First-principles data

Q: What does r²SCAN+rVV10 give for the (010) surface of Cs2NiPo2 (Immm, orthorhombic) (8.4 Å film) (remark: doubtful: it includes the strain energy of another functional's geometry)?
A: The E_surf is 0.4 J/m^2.

Q: What does r2SCAN give for Sr substituting for La in Mg2LaAs2 (P-3m1) (1 in 9)?
A: The density of states N(E) averaged over approximately E_F ± 0.4 eV is 0.322 states/eV per atom.